First-principles data

Formula	Symmetry	Method	Remark	Polycrystalline transverse sound velocity [km s⁻¹]	Debye temperature from elastic wave velocities [K]
Ta7Nb5Cr4	P-43m	PET-OMat-S (machine-learned potential)	-	1.527	202.4
iridium silicide Ir$_2$Si	No. 225	DFT (PBEsol)	-	2.168	298.1
Ba2SrCaTe4	P2/m	DFT (PBEsol)	-	1.986	196.1
BaGd2O3	P-3m1	DFT (r2SCAN)	not the ground state	2.782	360.8
copper indium cobalt selenide Cu$_2$InCoSe$_4$	No. 121	DFT (PBEsol)	-	1.836	221.5
ordered Ba$_{0.25}$Ca$_{0.75}$Te	No. 65	DFT (r2SCAN)	-	2.266	227.8
lanthanum lutetium sulfide LaLuS$_3$	No. 63	DFT (PBEsol)	-	2.559	300.1
sodium diselenide	No. 64	DFT (PBEsol)	-	1.643	191.2
AgHg$_2$InTeSe$_3$	No. 8	DFT (PBEsol)	-	1.423	154.7
HfPbGe$_2$O$_8$	No. 65	DFT (r2SCAN)	-	3.537	524.5